Simulation summary

## ZrSnO3 in R-3c
DFT-r2SCAN results
density: 6.18 g/cm^3
atomization energy per atom: 6.03 eV/atom

## lutetium oxyhydroxide in R3m, No. 160
r2SCAN+D4 results
density: 7.24 g/cm^3
E_hull (compound itself excluded from the hull): 83 meV/atom

## Cs3NiO2(O2)2 in P-1
DFT-r2SCAN results
density: 4.00 g/cm^3
atomization energy per atom: 3.45 eV/atom

## Ca2Eu2Bi2O in I4/mmm, No. 139
r2SCAN+rVV10 results
density: 7.10 g/cm^3
E_hull (compound itself excluded from the hull): -20 meV/atom
atomization energy per atom: 4.22 eV/atom
DOS(EF): 0.04 per eV per atom